Formula & Symmetry & Method & Result \\
\hline
Rh2ZrSb & P63/mmc & r2SCAN meta-GGA & interband ε2 (3 eV) 21; interband ε2 (5 eV) 10 \\
tetragonal barium iridium silicide Ba$_3$Ir$_4$Si$_{16}$ & No. 139 & r2SCAN meta-GGA & interband ε2 (0.5 eV) 92; interband ε2 (0.75 eV) 68; interband ε2 (1 eV) 39; interband ε2 (1.25 eV) 27; interband ε2 (1.5 eV) 19; interband ε2 (2 eV) 14 \\
tetragonal intermetallic Cu$_5$AgAu$_4$ & No. 123 & r2SCAN meta-GGA & interband ε2 (0.5 eV) 26; interband ε2 (0.75 eV) 11; interband ε2 (1 eV) 4.3; interband ε2 (1.25 eV) 2.4; interband ε2 (1.5 eV) 1.6; interband ε2 (2 eV) 6.2 \\
cubic Ba$_2$SnSbO$_6$ & No. 225 & r2SCAN meta-GGA & interband ε2 (3 eV) 0.09; interband ε2 (5 eV) 1.2 \\
tetragonal intermetallic Hf$_2$NiPd$_3$ & No. 99 & r2SCAN meta-GGA & interband ε2 (3 eV) 13; interband ε2 (5 eV) 12 \\
Sr3Pd2Sb3 & Cmcm & r2SCAN+rVV10 & interband ε2 (3 eV) 12; interband ε2 (5 eV) 6.7 \\
CsCl-type ScCo & - & r2SCAN meta-GGA & interband ε2 (3 eV) 18; interband ε2 (5 eV) 11 \\
tetragonal intermetallic NbW$_6$Mo & No. 123 & r2SCAN meta-GGA & interband ε2 (3 eV) 21; interband ε2 (5 eV) 24 \\
ZrMnSn & P63/mmc & r2SCAN meta-GGA & interband ε2 (3 eV) 13; interband ε2 (5 eV) 10 \\
orthorhombic Y$_3$GeO$_2$ & No. 71 & r2SCAN meta-GGA & interband ε2 (0.5 eV) 27; interband ε2 (0.75 eV) 15; interband ε2 (1 eV) 9.3; interband ε2 (1.25 eV) 8.8; interband ε2 (1.5 eV) 7.6; interband ε2 (2 eV) 5.6 \\
hexagonal calcium lanthanum telluride CaLaTe$_2$ & No. 194 & r2SCAN+rVV10 & interband ε2 (0.5 eV) 0.13; interband ε2 (0.75 eV) 7.0; interband ε2 (1 eV) 16; interband ε2 (1.25 eV) 6.3; interband ε2 (1.5 eV) 9.6; interband ε2 (2 eV) 1.8 \\
tetragonal yttrium gold silicide YAu$_2$Si$_2$ & No. 129 & r2SCAN meta-GGA & interband ε2 (3 eV) 15; interband ε2 (5 eV) 8.3 \\
orthorhombic intermetallic TaNbMo$_{14}$ & No. 65 & r2SCAN meta-GGA & interband ε2 (0.5 eV) 31; interband ε2 (0.75 eV) 24; interband ε2 (1 eV) 26; interband ε2 (1.25 eV) 30; interband ε2 (1.5 eV) 32; interband ε2 (2 eV) 29 \\
tetragonal intermetallic Sr$_2$RhPt$_3$Ga$_4$ & No. 115 & r2SCAN meta-GGA & interband ε2 (3 eV) 8.1; interband ε2 (5 eV) 4.8 \\
monoclinic thallium palladium telluride TlPdTe & No. 12 & r2SCAN+rVV10 & interband ε2 (0.5 eV) 2.7; interband ε2 (0.75 eV) 7.1; interband ε2 (1 eV) 19; interband ε2 (1.25 eV) 23; interband ε2 (1.5 eV) 21; interband ε2 (2 eV) 19 \\
tetragonal intermetallic Mg$_4$Pd$_5$Ag & No. 123 & r2SCAN meta-GGA & interband ε2 (3 eV) 7.3; interband ε2 (5 eV) 4.0 \\
monoclinic intermetallic La$_2$PdIn$_2$ & No. 12 & r2SCAN meta-GGA & interband ε2 (3 eV) 8.9; interband ε2 (5 eV) 7.3 \\
tetragonal intermetallic YMg$_4$In$_2$ & No. 136 & r2SCAN meta-GGA & interband ε2 (3 eV) 15; interband ε2 (5 eV) 3.5 \\
orthorhombic intermetallic ZrCuInGa & No. 47 & r2SCAN meta-GGA & interband ε2 (3 eV) 16; interband ε2 (5 eV) 13 \\
ScMnPt2 & I4/mmm & r2SCAN meta-GGA & interband ε2 (3 eV) 13; interband ε2 (5 eV) 11 \\
NiAgZn4 & C2/m & r2SCAN meta-GGA & interband ε2 (3 eV) 13; interband ε2 (5 eV) 5.3 \\
triclinic intermetallic Ag$_3$Ga$_2$Al$_4$ & No. 2 & r2SCAN meta-GGA & interband ε2 (3 eV) 12; interband ε2 (5 eV) 2.6 \\
monoclinic intermetallic PdCu$_2$AgAu & No. 12 & r2SCAN meta-GGA & interband ε2 (3 eV) 8.4; interband ε2 (5 eV) 5.0 \\
tetragonal intermetallic La$_2$Pd$_4$CuAl$_3$ & No. 115 & r2SCAN meta-GGA & interband ε2 (0.5 eV) 92; interband ε2 (0.75 eV) 48; interband ε2 (1 eV) 33; interband ε2 (1.25 eV) 22; interband ε2 (1.5 eV) 16; interband ε2 (2 eV) 11 \\
tetragonal intermetallic Ga$_2$Al$_2$Sn & No. 127 & r2SCAN meta-GGA & interband ε2 (3 eV) 6.5; interband ε2 (5 eV) 1.3 \\
monoclinic intermetallic AgZnIn$_3$ & No. 11 & r2SCAN meta-GGA & interband ε2 (3 eV) 6.2; interband ε2 (5 eV) 1.7 \\
monoclinic La$_4$O$_2$Se$_3$ & No. 12 & r2SCAN meta-GGA & interband ε2 (0.5 eV) 13; interband ε2 (0.75 eV) 15; interband ε2 (1 eV) 9.8; interband ε2 (1.25 eV) 7.6; interband ε2 (1.5 eV) 3.6; interband ε2 (2 eV) 1.8 \\
monoclinic intermetallic Sr$_3$Mg$_7$Pd$_4$ & No. 12 & r2SCAN meta-GGA & interband ε2 (0.5 eV) 101; interband ε2 (0.75 eV) 51; interband ε2 (1 eV) 36; interband ε2 (1.25 eV) 26; interband ε2 (1.5 eV) 18; interband ε2 (2 eV) 9.2 \\
cubic intermetallic ScHfFeRu & No. 216 & r2SCAN meta-GGA & interband ε2 (3 eV) 20; interband ε2 (5 eV) 12 \\
orthorhombic intermetallic ScNi$_5$In$_7$ & No. 44 & r2SCAN meta-GGA & interband ε2 (0.5 eV) 87; interband ε2 (0.75 eV) 57; interband ε2 (1 eV) 37; interband ε2 (1.25 eV) 26; interband ε2 (1.5 eV) 18; interband ε2 (2 eV) 20 \\
orthorhombic intermetallic Pd$_2$InSn$_2$ & No. 59 & r2SCAN meta-GGA & interband ε2 (0.5 eV) 58; interband ε2 (0.75 eV) 42; interband ε2 (1 eV) 37; interband ε2 (1.25 eV) 36; interband ε2 (1.5 eV) 30; interband ε2 (2 eV) 24 \\
Sr2Ag2In & C2/m & r2SCAN meta-GGA & interband ε2 (0.5 eV) 77; interband ε2 (0.75 eV) 54; interband ε2 (1 eV) 32; interband ε2 (1.25 eV) 23; interband ε2 (1.5 eV) 19; interband ε2 (2 eV) 11 \\